First-principles data

DFT (r2SCAN) predicts that Y3HfZn4 (P4/mmm) (remark: metallic, and in good metals electrons carry most of the heat) has an electronic part of the thermal conductivity at 300 K derived from the electrical resistivity via the W–F law of 11 W/(m K), a B/G of 1.85, a longitudinal wave speed c$_{L}$ of 4.36 km s⁻¹, a speed of sound (transverse waves) of 2.44 km s⁻¹, a Debye sound velocity v$_{D}$ of 2.72 km s⁻¹, a Debye temperature of 292 K and a minimum lattice thermal conductivity κ$_{min}$ of 0.67 W/(m K).
DFT (r2SCAN) gives Ta$_{4}$GaC$_{2}$As (P-6m2) (remark: metallic, and in good metals electrons carry most of the heat) an electronic part of the thermal conductivity at 300 K derived from the electrical resistivity via the W–F law of 38 W/(m K), a B/G of 1.72, a longitudinal wave speed c$_{L}$ of 5.43 km s⁻¹, a speed of sound (transverse waves) of 3.11 km s⁻¹, a Debye sound velocity v$_{D}$ of 3.45 km s⁻¹, a Debye temperature of 424 K and a minimum lattice thermal conductivity κ$_{min}$ of 1.1 W/(m K).
DFT (r2SCAN) predicts that WC-type MoC (remark: metallic, and in good metals electrons carry most of the heat) has an electronic part of the thermal conductivity at 300 K derived from the electrical resistivity via the W–F law of 87 W/(m K), a B/G of 1.43, a longitudinal wave speed c$_{L}$ of 9.01 km s⁻¹, a speed of sound (transverse waves) of 5.41 km s⁻¹, a Debye sound velocity v$_{D}$ of 5.99 km s⁻¹, a Debye temperature of 818 K and a minimum lattice thermal conductivity κ$_{min}$ of 2.3 W/(m K). Experimentally, MoC (phase not stated) has a Debye temperature of 620 K.
DFT (r2SCAN) predicts that CaIn$_{5}$Al (P4/mmm) (remark: metallic, and in good metals electrons carry most of the heat) has an electronic part of the thermal conductivity at 300 K derived from the electrical resistivity via the W–F law of 47 W/(m K), a B/G of 2.84, a longitudinal wave speed c$_{L}$ of 3.32 km s⁻¹, a speed of sound (transverse waves) of 1.62 km s⁻¹, a Debye sound velocity v$_{D}$ of 1.82 km s⁻¹, a Debye temperature of 184 K and a minimum lattice thermal conductivity κ$_{min}$ of 0.42 W/(m K).